[r²SCAN+rVV10] CsLi2O4TiTl [P-1, triclinic]: net magnetic moment μ = 0.0 μB per atom
[r²SCAN+rVV10] C5H9NO3S [P212121, orthorhombic]: absolute value of eQV_zz/h at the sulfur nucleus = 39.7 MHz, maximum sulfur nuclear quadrupole resonance (NQR) frequency = 21.2 MHz
[r2SCAN meta-GGA] Sr2Au3Ga4Si2 [Cmmm]: main component Vzz of the EFG tensor at Sr = 2.69 ×10²¹ V/m², EFG asymmetry parameter η at the Sr site = 0.26, absolute value of eQV_zz/h at the strontium nucleus = 19.8 MHz, maximum strontium nuclear quadrupole resonance (NQR) frequency = 3.28 MHz, main component Vzz of the EFG tensor at Si = 2.57 ×10²¹ V/m²
[r2SCAN meta-GGA] Dy2Se3 [Pnma, orthorhombic]: hole mass parallel to the c-axis = 0.36 m0, m*h,a = 0.73 m0, hole eff. mass (b direction) = 1.7 m0
[r²SCAN+U] CoFrO8S2 [P-1, triclinic]: average Bader volume of Fr = 40.9 Å^3, average Bader volume of Co = 7.6 Å^3, average Bader volume of S = 3.5 Å^3, average Bader volume of O = 15.5 Å^3
[HSE03] (010) ordered Pt3Ge1.5Si0.5 surface [Amm2, orthorhombic], 3.5 Å film: surface electron affinity (EA) = 4.7 eV
[r2SCAN meta-GGA] GaMg2Pd3 [Cmmm, orthorhombic]: imaginary part of the interband dielectric function at 3 eV = 5.8, imaginary part of the interband dielectric function at 5 eV = 5.7
[r2SCAN meta-GGA] (0001) O6Rh2Sr surface [P-31m, trigonal], top layer a half-occupied layer of Sr, then 3 O: mean in-plane tensile surface stress = -0.9 N/m
[r²SCAN with HSE06's shift] non-crystalline Ga–Ge–Si–Se (9 at.% Ga, 6 at.% Ge, 18 at.% Si and 67 at.% Se) (remark: a learned potential made the glass; this method failed a lab check: Tauc gap, between like materials): computed Tauc-plot optical bandgap = 1.937 eV
[EAM (force field)] Pt7Zr2 [C2/m, monoclinic]: incompressibility = 184 GPa
[HSE06 hybrid DFT] CaCF [C2/m]: computed minimum vertical gap between the valence and conduction bands = 4.68 eV, computed electronic band gap Eg with SOC included = 4.47 eV
[r2SCAN meta-GGA] Ag2BeGeS4 [I-42m, tetragonal]: volume per atom = 20 Å³/atom
[DFT (PBEsol)] HfN6TiZr4 [P3m1, trigonal]: incompressibility = 272 GPa
[HSE06 + SOC] junction between ZnxCd1−xSe (x = 0.5) and Hg0.125Zn0.5625Cd0.1875Mg0.125Se, (001) orientation, at the in-plane lattice constant of InP: conduction band offset ΔEc (positive if lower in the first layer) = -0.0116 eV, valence band offset ΔEv (positive if lower in the second layer) = -0.0385 eV, computed bandgap of the first layer = 1.75 eV, computed bandgap of the second layer = 1.70 eV
[r²SCAN with HSE06's shift] non-crystalline As–Se (6 at.% As and 94 at.% Se) (remark: a learned potential made the glass; this method failed a lab check: Tauc gap, between like materials): computed Tauc-plot optical bandgap = 1.45 eV
[r2SCAN meta-GGA] CeP2Tc4 [Cmmm, orthorhombic]: dNN(Tc–P) = 2.41 Å, dNN(Ce–P) = 3.11 Å